First-principles data

When FeO5SiTi (Cc) is calculated with r2SCAN+U, the magnetic moment is 0.00 μB/formula unit.
We ran PBEsol on Pt2Co (I4/mmm) and found that its magnetic moment is 2.62 μB/formula unit.
We ran r2SCAN+U on Ba2F6FeI (P4/mmm) and found that its magnetic moment is 0.00 μB/formula unit.
We ran r²SCAN on CaMnO5Si (C2/c) and found that its magnetic moment is 0.00 μB/formula unit.
When BaBi2Zn (Imm2) is calculated with r²SCAN, the magnetic moment is 0.00 μB/formula unit.
We ran r²SCAN on Al2HfN3 (Cmc21) and found that its magnetic moment is 0.00 μB/formula unit.
We ran r2SCAN+rVV10 on O8ScTlW2 (P-3m1) and found that its magnetic moment is 0.00 μB/formula unit.
When LaOBr (lanthanum oxybromide) (R-3m) is calculated with vdW-DF3-opt2, the magnetic moment is 0.00 μB/formula unit.
When FeGe2Mn3Ni2 (Fmmm) is calculated with PBEsol (remark: another spin order may be lower), the magnetic moment is 9.58 μB/formula unit.
When AsIr2O6 (C2/m) is calculated with PBEsol, the magnetic moment is 0.00 μB/formula unit.
When MgS8V4 (F-43m) is calculated with LDA, the magnetic moment is 4.87 μB/formula unit.
When B4Cd3O12Zn3 (R3) is calculated with r2SCANh, the magnetic moment is 0.00 μB/formula unit.
When CaMgCu3Zn (P-6m2) is calculated with r²SCAN, the magnetic moment is 0.00 μB/formula unit.
When GeLiTe2 (P-1) is calculated with r2SCAN+rVV10, the magnetic moment is 0.00 μB/formula unit.
We ran r2SCAN0 on F48Hf7Sn8Zr (Fm-3m) and found that its magnetic moment is 0.00 μB/formula unit.
We ran r²SCAN on AlCaSn5 (C2/m) and found that its magnetic moment is 0.00 μB/formula unit.